Computed values

With DFT (r2SCAN), we obtain for Ti$_2$PbC MAX phase a molar heat capacity at constant volume at 50 K of 18.8 J/(mol K), a molar heat capacity at constant volume at 100 K of 42.8 J/(mol K), a molar heat capacity at constant volume at 200 K of 70.0 J/(mol K), a molar heat capacity at constant volume at 298 K of 82.8 J/(mol K), a molar heat capacity at constant volume at 600 K of 94.8 J/(mol K) and a molar heat capacity at constant volume at 1000 K of 98.0 J/(mol K).

With DFT (r2SCAN), we obtain for Sc2Ti3Co2 [C2/m] an E_above_hull of 100 meV atom⁻¹, a cohesive energy per atom of 4.64 eV atom⁻¹, a density of states at the Fermi energy of 0.86 per eV per atom, a bare linear specific-heat coefficient γ$_b$ of 14.21 mJ/(mol K²) and a calculated density of 4.93 g/cm³.

Calculations on KMn(SeO$_4$)$_2$ [P-1, triclinic] with DFT (r2SCAN) yield a molar heat capacity at constant volume at 50 K of 52 J/(mol K), a molar heat capacity at constant volume at 100 K of 109 J/(mol K), a molar heat capacity at constant volume at 200 K of 181 J/(mol K), a molar heat capacity at constant volume at 298 K of 221 J/(mol K), a molar heat capacity at constant volume at 600 K of 271 J/(mol K) and a molar heat capacity at constant volume at 1000 K of 288 J/(mol K).

Calculations on MgPt$_2$Ni [Cmmm, orthorhombic] ([010], [100] shear strain component = +6.75%) with PBEsol+DMFT yield a linear specific heat coefficient γ of 15.816 mJ/(mol K²).

Calculations on Ir$_5$B$_4$ [P6$_3$/mmc, hexagonal] with DFT (r2SCAN) yield a molar heat capacity at constant volume at 50 K of 46.8 J/(mol K), a molar heat capacity at constant volume at 100 K of 101.7 J/(mol K), a molar heat capacity at constant volume at 200 K of 158.4 J/(mol K), a molar heat capacity at constant volume at 298 K of 186.3 J/(mol K), a molar heat capacity at constant volume at 600 K of 213.3 J/(mol K) and a molar heat capacity at constant volume at 1000 K of 220.5 J/(mol K).

Calculations on TiTa$_3$Mn$_8$ [P3m1, trigonal] with DFT (r2SCAN) yield a cohesive energy per atom of 4.63 eV atom⁻¹, a density of states at the Fermi energy of 0.74 per eV per atom, a bare linear specific-heat coefficient γ$_b$ of 21.0 mJ/(mol K²), a calculated density of 10.05 g/cm³ and a SOC-corrected formation energy of -0.105 eV atom⁻¹.

Calculations on MgHf4N5 [I4/m] with DFT (r2SCAN) yield an E_above_hull of 17 meV atom⁻¹, a cohesive energy per atom of 6.94 eV atom⁻¹, a density of states at the Fermi energy of 0.19 per eV per atom, a bare linear specific-heat coefficient γ$_b$ of 4.4 mJ/(mol K²), a calculated density of 11.84 g/cm³ and a SOC-corrected formation energy of -1.823 eV atom⁻¹.

With DFT (r2SCAN), we obtain for La$_2$EuH$_8$ [Immm, orthorhombic] an E_above_hull of 0.0 meV atom⁻¹, a cohesive energy per atom of 3.30 eV atom⁻¹, a density of states at the Fermi energy of 0.17 per eV per atom, a bare linear specific-heat coefficient γ$_b$ of 4.4 mJ/(mol K²) and a calculated density of 5.54 g/cm³.